Simulation summary

| Compound | Symmetry | Functional | QP energy gap at the vertex-corrected QSGW level [eV] | Lowest direct QP bandgap (QSGW incl. vertex correction) [eV] |
|---|---|---|---|---|
| Ba2ZnSi2O7 | C2/c | QSGW with the vertex | 8.09 | 8.20 |
| Mg<sub>2</sub>SrP<sub>2</sub> | P-3m1, no. 164 | QSGW with the vertex | 2.61 | 3.37 |